hexagonal InAlO3 in P63/mmc, (10-12) surface; r2SCAN meta-GGA; surface energy 1.5 J/m²